Computed values

Au5Pd3Pt4 (space group Cm) by r²SCAN+SOC -> conventional cell volume 383.3 Å³, number of formula units Z 2
Ta2W6NbCo (space group Amm2) by r²SCAN -> conventional cell volume 320.9 Å³, number of atoms in the cell 20
Al3MoSc2 (space group R-3m) by r²SCAN -> conventional cell volume (hexagonal axes, Z = 3) 325.6 Å³
CuRuMo3Nb3 (space group Pmm2) by PBEsol -> conventional cell volume 124.1 Å³, number of atoms in the cell 8, volume per atom 15.52 Å³
Ni2La5Si3 (space group Cmcm) by r²SCAN -> conventional cell volume 987.6 Å³, number of atoms in the cell 40
KMgAs (space group P4/nmm) by PBEsol+D3(BJ) -> conventional cell volume (6 atoms) 149.7 Å³
Sc5Y3N8 (space group Cmm2) by LDA -> conventional cell volume (Z = 2) 387.0 Å³
LiInSe2 (lithium indium diselenide) (space group Pna2_1) by r²SCAN -> conventional cell volume 422.9 Å³, number of formula units Z 4